Calculated properties

* Co2P3O10 (10-1) (No. 2), top layer O, then O, P, O and Co: r²SCAN+U moment within spheres of topmost atoms (Co) 2.74 μB
* AgGa3As2Se2 (P-4m2): PET-MAD-S 1.6 (machine-learned potential) (remark: without LO-TO splitting) highest zone-center phonon 270 cm-1
* Zn17In2 (R-3m): r²SCAN reflectance (450 nm) 88 %, reflectance (550 nm) 88 %, reflectance (633 nm) 86 %, reflectance (650 nm) 86 %
* melt-quenched amorphous Al42.86N14.29O42.86 (at.%), Ti replacing Al (TiAl): HSE (remark: this method missed its lab check in oxides; a learned potential made the glass; only 2 of 6 sites gave a value) standard deviation over sites of the vertical level above valence band (charge 0 to -1) 0.49 eV
* PtRh8La3 (No. 166): r²SCAN interband ε2 (3 eV) 16, interband ε2 (5 eV) 8.5
* InCuTi2 (No. 123): r²SCAN absorption of a small sphere in water (400 to 700 nm) 16 μm²/μm³, absorption of a small sphere in water (700 to 1350 nm) 6.0 μm²/μm³
* Ga2AgTlCl8 (No. 148): r²SCAN+rVV10 hole mass (in the ab plane) 6.7 m_e, hole mass (along c) 18 m_e
* NpFr2Br6 (No. 225): r²SCAN+U calculated least direct gap 2.25 eV, calculated band gap with spin-orbit coupling 2.06 eV
* Ga3CuLa (001) (No. 107), top layer Cu, then 2 Ga: r²SCAN work function 4.48 eV
* MgPtO2(OH)2 (C2/m): r²SCAN elongation of the equilibrium shape 1.04, flatness of the equilibrium shape 2.87, share of the equilibrium shape on its main form of face 56 %, mean surface energy of the equilibrium shape 0.85 J/m², formation energy of a 5 nm particle -1.367 eV per atom, sphericity of the equilibrium shape 0.74
* Ga8Zn3La3 (No. 12): r²SCAN permittivity at 633 nm (ε1) -4.7, permittivity at 633 nm (ε2) 31
* KZn2(BO3)Cl2 (R32): r²SCAN electron Frohlich coupling 3.16, electron polaron binding 121 meV, electron polaron mass 0.98 m_e, hole Frohlich coupling 7.85, mean longitudinal polar phonon 37 meV